At the r2SCAN+U level, cesium rubidium vanadium fluoride (Cs2RbV3F12) in P-1, #2 (temperature: 300 K) shows an intragrain lattice thermal conductivity along a for a grain size of 100 nm of 0.61 W m⁻¹ K⁻¹, a phonon thermal conductivity in the b direction inside one 100 nm grain of 0.94 W m⁻¹ K⁻¹ and a lattice thermal conductivity κL of an individual 100 nm crystallite along the c axis of 0.94 W m⁻¹ K⁻¹.

According to r2SCAN, yttrium vanadium sulfide (YVS3) in Pnma, #62 (temperature: 600 K) has an intragrain lattice thermal conductivity along a for a grain size of 100 nm of 1.5 W m⁻¹ K⁻¹, a phonon thermal conductivity in the b direction inside one 100 nm grain of 1.3 W m⁻¹ K⁻¹ and a lattice thermal conductivity κL of an individual 100 nm crystallite along the c axis of 1.1 W m⁻¹ K⁻¹.

According to r2SCAN+U, PbNiSe2O6 in Cmc21, #36 (temperature: 300 K) has an intragrain lattice thermal conductivity along a for a grain size of 100 nm of 1.6 W m⁻¹ K⁻¹, a phonon thermal conductivity in the b direction inside one 100 nm grain of 1.2 W m⁻¹ K⁻¹ and a lattice thermal conductivity κL of an individual 100 nm crystallite along the c axis of 0.55 W m⁻¹ K⁻¹.

At the r2SCAN level, yttrium copper indium sulfide (Y2CuInS4) in Cmcm, #63 (temperature: 300 K) shows an intragrain lattice thermal conductivity along a for a grain size of 100 nm of 1.4 W m⁻¹ K⁻¹, a phonon thermal conductivity in the b direction inside one 100 nm grain of 0.55 W m⁻¹ K⁻¹ and a lattice thermal conductivity κL of an individual 100 nm crystallite along the c axis of 0.88 W m⁻¹ K⁻¹.

At the r2SCAN level, scheelite-type ZnSrF4 (temperature: 300 K) shows an intragrain lattice thermal conductivity along a for a grain size of 100 nm of 1.7 W m⁻¹ K⁻¹, a phonon thermal conductivity in the b direction inside one 100 nm grain of 1.7 W m⁻¹ K⁻¹ and a lattice thermal conductivity κL of an individual 100 nm crystallite along the c axis of 1.5 W m⁻¹ K⁻¹.

At the r2SCAN level, titanium tin oxide (TiSn2O6) in P42/mnm, #136 (temperature: 300 K) shows an intragrain lattice thermal conductivity along a for a grain size of 100 nm of 10 W m⁻¹ K⁻¹, a phonon thermal conductivity in the b direction inside one 100 nm grain of 10 W m⁻¹ K⁻¹ and a lattice thermal conductivity κL of an individual 100 nm crystallite along the c axis of 11 W m⁻¹ K⁻¹.

According to r2SCAN+U+rVV10, CdI2-type vanadium(II) iodide in P-3m1, #164 (temperature: 600 K) has an intragrain lattice thermal conductivity along a for a grain size of 100 nm of 4.1 W m⁻¹ K⁻¹, a phonon thermal conductivity in the b direction inside one 100 nm grain of 4.1 W m⁻¹ K⁻¹ and a lattice thermal conductivity κL of an individual 100 nm crystallite along the c axis of 0.35 W m⁻¹ K⁻¹.

According to r2SCAN, Ga2ZnSe2S2 in C2, #5 (temperature: 300 K) has an intragrain lattice thermal conductivity along a for a grain size of 100 nm of 4.3 W m⁻¹ K⁻¹, a phonon thermal conductivity in the b direction inside one 100 nm grain of 5.5 W m⁻¹ K⁻¹ and a lattice thermal conductivity κL of an individual 100 nm crystallite along the c axis of 4.3 W m⁻¹ K⁻¹.

At the r2SCAN+rVV10 level, cesium tin selenide (Cs2SnSe3) in C2/m, #12 (temperature: 300 K) shows an intragrain lattice thermal conductivity along a for a grain size of 100 nm of 0.25 W m⁻¹ K⁻¹, a phonon thermal conductivity in the b direction inside one 100 nm grain of 0.44 W m⁻¹ K⁻¹ and a lattice thermal conductivity κL of an individual 100 nm crystallite along the c axis of 0.24 W m⁻¹ K⁻¹.

According to r2SCAN, AgAsS in Pnma, #62 (temperature: 300 K) has an intragrain lattice thermal conductivity along a for a grain size of 100 nm of 0.50 W m⁻¹ K⁻¹, a phonon thermal conductivity in the b direction inside one 100 nm grain of 1.4 W m⁻¹ K⁻¹ and a lattice thermal conductivity κL of an individual 100 nm crystallite along the c axis of 0.60 W m⁻¹ K⁻¹.

According to r2SCAN, PtVO4 in I41md (at 300 K) has an intragrain lattice thermal conductivity along a for a grain size of 100 nm of 10 W m⁻¹ K⁻¹, a phonon thermal conductivity in the b direction inside one 100 nm grain of 10 W m⁻¹ K⁻¹ and a lattice thermal conductivity κL of an individual 100 nm crystallite along the c axis of 14 W m⁻¹ K⁻¹.

At the r2SCAN level, zinc indium chromium sulfide (ZnInCrS4) in Imma, #74 (temperature: 600 K) shows an intragrain lattice thermal conductivity along a for a grain size of 100 nm of 2.6 W m⁻¹ K⁻¹, a phonon thermal conductivity in the b direction inside one 100 nm grain of 2.1 W m⁻¹ K⁻¹ and a lattice thermal conductivity κL of an individual 100 nm crystallite along the c axis of 2.0 W m⁻¹ K⁻¹.